DFT results

At the r2SCAN+U+rVV10 level, ZnMn₂Cl₆ (C2/c) shows a field gradient Vzz (Zn) of -0.28 ×10²¹ V/m², a field gradient's asymmetry (Zn) of 0.14, a quadrupole coupling size (Zn) of 0.838 MHz, a highest NQR line (Zn) of 0.250 MHz, a field gradient Vzz (Mn) of 4.22 ×10²¹ V/m² and a field gradient's asymmetry (Mn) of 0.58.

At the r2SCAN+rVV10 level, Tl₃AsBr₆ (P2₁/c) shows a nearest neighbours (As–Br) of 2.65 Å and a nearest neighbours (Tl–Br) of 3.19 Å.

According to r²SCAN, Ti5NbMn4 (P4/mmm) has a shear modulus of 48 GPa.

At the r2SCAN+rVV10 level, Sn₃(P₂O₇)₂ (P-1) shows an electron density of states mass of 4.6 m_e, an effective density of conduction states at 300 K of 2.5e+20 per cm³, a distance to the next conduction band of 1.00 eV, a hole mass of 3.1 m_e, a hole density of states mass of 3.8 m_e and an effective density of valence states at 300 K of 1.8e+20 per cm³.

According to r2SCAN+D3(BJ)-ATM, TaPd2 (I4/mmm) has a density of states within about 0.2 eV of the Fermi level of 0.442 states/eV per atom and a mean Fermi velocity of 4.531 10⁵ m/s.

Measurements on unstrained Cu2GeS3 (high-temperature, F-43m) find a density of 4.45 g/cm³. At the r²SCAN level, Cu2GeS3 (Imm2) (-0.75% uniaxial strain along [010]) shows a lattice constant a of 3.749 Å, a lattice constant b of 11.02 Å, a lattice constant c of 5.298 Å, a density of 4.489 g/cm³, a mean distance to the nearest neighbour of 2.244 Å and a shortest distance from Cu to its first shell of neighbours of 2.271 Å.

At the r²SCAN level, Hf₄FePd₁₅ (P4/mmm) shows a net magnetic moment of 0.00 μB per atom.

At the RPBE level, the (110) surface of Sc₂ZrN₃ (I4/mmm) (slab: large) shows an adsorption energy of H by RPBE of 0.18 eV.

At the r²SCAN level, YScO3 (Pnma) shows a hole mass (along b) of 0.62 m_e, a hole mass (along c) of 4.0 m_e and a hole mass (along a) of 4.5 m_e.

According to r2SCAN+rVV10, Sb₄O₂S₃ (P-1) has an electron mass (at 26° from the normal to the ac plane) of 0.34 m_e, an electron mass (at 4° from the normal to the bc plane) of 1.1 m_e and an electron mass (at 5° from [011]) of 2.1 m_e.

According to GGA-PBEsol, CaSnTe2 (R-3m) has a mean electron effective mass of 0.18 electron masses.

At the r²SCAN level, Sc₆SbAs₃S₂ (C2/m) shows a states at the Fermi level per eV per atom of its element (Sc 3d) of 0.52, a states at the Fermi level per eV per atom of its element (Sb 5s) of 0.002, a states at the Fermi level per eV per atom of its element (Sb 5p) of 0.10, a states at the Fermi level per eV per atom of its element (As 4s) of 0.002, a states at the Fermi level per eV per atom of its element (As 4p) of 0.066 and a states at the Fermi level per eV per atom of its element (S 3p) of 0.050.